First-principles data

Within harmonic phonons (r2SCAN+U, with PBE+U's Born charges), cubic SrMnO3 is found to have a ratio of the lowest phonon gap's upper edge to its lower (1 if there is no gap) by r2SCAN+U of 1.18, a zero-point energy by r2SCAN+U of 60.8 meV per atom, a vibrational entropy at 298 K by r2SCAN+U of 100.5 J/(mol K), a harmonic heat capacity at 298 K by r2SCAN+U of 99.5 J/(mol K) and a frequency of the octahedra's tilt (negative if imaginary) by r2SCAN+U of 31 cm⁻¹.
ScIr3B [Pm-3m] was studied in r2SCAN, harmonic, at constant volume, where its harmonic heat capacity at 298 K by r2SCAN equals 106.0 J/(mol K).
Within PBEsol, harmonic, at constant volume, ThFeNi2Pt2 [Cmmm] is found to have a harmonic heat capacity at 298 K by PBEsol of 141.6 J/(mol K).
Li8SrSi [R-3m] (element: Sr) was studied in PET-MAD, harmonic, on a structure that the potential relaxed and DFT didn't, where its ratio of the lowest phonon gap's upper edge to its lower (1 if there is no gap) by a learned potential equals 1, its zero-point energy by a learned potential equals 43.6 meV per atom, its vibrational entropy at 298 K by a learned potential equals 270 J/(mol K), its mean frequency of Sr's vibrations by a learned potential equals 75 cm⁻¹, its mean force constant of Sr by a learned potential equals 40 N/m and its root-mean-square displacement of Sr along one axis at 0 K by a learned potential equals 0.0564 Å.